{"compound": "Co1 I1 O2 Sb1", "space_group": "P2_1/m, #11", "method": "HSE06", "calculated band gap [eV]": 2.7}
{"compound": "Cu3 In1", "space_group": "I4/mmm, #139", "method": "r2SCAN", "phonon-limited resistivity at 300 K along the best direction in r2SCAN [μΩ cm]": 4.10, "ratio of the highest to the lowest resistivity by direction in r2SCAN": 1.16, "phonon-limited resistivity at 77 K by Ziman's formula in r2SCAN [μΩ cm]": 0.84, "rise of the phonon-limited resistivity with temperature at 300 K in r2SCAN [% per K]": 0.348, "Drude lifetime of the electrons at 300 K in r2SCAN [fs]": 13.4, "plasma energy in r2SCAN [eV]": 9.21}